{"formula": "Sr₃Cu₂Al₇", "sg": "R3̄m", "xc": "r2SCAN", "energy above hull [meV/atom]": 26, "cohesive energy [eV/atom]": 3.49, "states at Fermi level [per eV per atom]": 0.39, "unenhanced Sommerfeld coefficient [mJ/(mol K²)]": 11.0, "density [g/cm³]": 3.86}
{"formula": "InTa₂Se₄", "sg": "Imm2", "xc": "r²SCAN+rVV10", "energy above hull [meV/atom]": 3, "cohesive energy [eV/atom]": 5.13, "states at Fermi level [per eV per atom]": 0.37, "unenhanced Sommerfeld coefficient [mJ/(mol K²)]": 6.09, "density [g/cm³]": 7.72, "formation energy with spin-orbit coupling [eV/atom]": -0.822}
{"formula": "Nd₂PdPb", "sg": "Pnma", "xc": "PET-OMat, harmonic, on a structure that the potential relaxed and DFT didn't", "ratio of the lowest phonon gap's upper edge to its lower (1 if there is no gap) by a learned potential": 1.08, "zero-point energy by a learned potential [meV per atom]": 15.9, "vibrational entropy at 298 K by a learned potential [J/(mol K)]": 198.0}
{"formula": "SrYZn10", "sg": "Pmmm", "xc": "r2SCAN", "energy above hull [meV/atom]": 12, "cohesive energy [eV/atom]": 2.01, "states at Fermi level [per eV per atom]": 0.31, "unenhanced Sommerfeld coefficient [mJ/(mol K²)]": 8.8, "density [g/cm³]": 6.63}
{"formula": "Pd₄Cu₂AgH₃", "sg": "I4mm", "case": "temperature: 300", "xc": "self-consistent phonons (a learned potential corrected by r²SCAN+rVV10, on DFT's structure as the potential relaxed it when warm)", "vibrational entropy at 300 K by SCPH in a potential corrected to r2SCAN [J/(mol K)]": 275, "temperature from which it is stable by SCPH in a potential corrected to r2SCAN [K]": 0.0, "anharmonicity σ, without zero-point motion, at 300 K by SCPH in a potential corrected to r2SCAN": 0.34}
{"formula": "A-site-ordered perovskite SrCu₃Fe₄O₁₂", "xc": "r²SCAN+U", "energy above hull [meV/atom]": 38, "states at Fermi level [per eV per atom]": 0.21, "unenhanced Sommerfeld coefficient [mJ/(mol K²)]": 9.8, "density [g/cm³]": 5.71}
{"formula": "Ag3In with Ga on 2 of 5 In sites", "xc": "r2SCAN", "volume change on forming from the elements [%]": -5.47, "heat of formation [eV/atom]": -0.0117, "energy above competing phases [eV/atom]": 0.019}
{"formula": "Rh₂IrZn₈", "sg": "Immm", "xc": "r2SCAN", "energy above hull [meV/atom]": 53, "cohesive energy [eV/atom]": 3.02, "states at Fermi level [per eV per atom]": 0.24, "unenhanced Sommerfeld coefficient [mJ/(mol K²)]": 6.2, "density [g/cm³]": 9.93, "formation energy with spin-orbit coupling [eV/atom]": -0.309}
{"formula": "Cs₂ReCl₆", "sg": "Fm3̄m", "xc": "r²SCAN+rVV10", "vibrational entropy (50 K) [J/(mol K)]": 64.8, "vibrational entropy (100 K) [J/(mol K)]": 151.2, "vibrational entropy (200 K) [J/(mol K)]": 274.5, "vibrational entropy (298 K) [J/(mol K)]": 357.3, "vibrational entropy (600 K) [J/(mol K)]": 509.4, "vibrational entropy (1000 K) [J/(mol K)]": 622.8}
{"formula": "Y₆CO₂N₃", "sg": "C2/m", "xc": "r2SCAN", "energy above hull [meV/atom]": 0.0, "cohesive energy [eV/atom]": 6.57, "states at Fermi level [per eV per atom]": 0.13, "unenhanced Sommerfeld coefficient [mJ/(mol K²)]": 3.7, "density [g/cm³]": 5.84}
{"formula": "LaTbOs₂P₂O₂", "sg": "P4mm", "xc": "r2SCAN", "remark": "4f levels left out", "energy above hull [meV/atom]": 4, "states at Fermi level [per eV per atom]": 0.19, "unenhanced Sommerfeld coefficient [mJ/(mol K²)]": 3.52, "density [g/cm³]": 9.65, "formation energy with spin-orbit coupling [eV/atom]": -2.077}
{"formula": "Sn₂VMo₂Se₁₀", "sg": "P3̄m1", "case": "with the lattice vectors of Sn₂VMo₂S₁₀", "xc": "PBEsol+DMFT", "electronic heat capacity coefficient γ [mJ/(mol K²)]": 27.78}